Simulation summary

When Sr3SbBO3 (P6_3/mmc, no. 194) (for T = 600 K) is calculated with r2SCAN, the median free path (heat carriers) is 12 nm, the median speed (heat carriers) is 2.5 km/s and the median lifetime (heat carriers) is 4.7 ps.